Computed values

We ran SevenNet-l3i5 (machine-learned potential) on the (110) surface of GdS (Fm-3m) (7.8 Å film) (remark: not the ground state) and found that its surface energy is 0.98 J/m2.
When the (100) surface of LiBaF3 (Pm-3m) is calculated with r²SCAN+rVV10, the surface energy is 0.94 J/m2.
We ran DFT-PBE on the tetragonal PtBe (001) surface (#123) and found that its surface energy is 1.61 J/m2.
When the cubic Hf2TcOs (110) surface (#225) is calculated with DFT-r2SCAN, the surface energy is 2.73 J/m2.
We ran r²SCAN+rVV10 on the tetragonal MgMo4B4 (001) surface (#115) and found that its surface energy is 1.90 J/m2.
We ran DFT-r2SCAN on the hexagonal YNi2 (10-11) surface (#191) and found that its surface energy is 1.45 J/m2.
When the (10-10) surface of wurtzite AlP (P63mc) (10.0 Å film) is calculated with DFT (LDA) (remark: doubtful: it includes the strain energy of another functional's geometry), the surface energy is 0.98 J/m2.
We ran PET-OMat-S (machine-learned potential) on the tetragonal HfZrAl6 (100) surface (#107) (8.0 Å film) and found that its surface energy is 1.60 J/m2.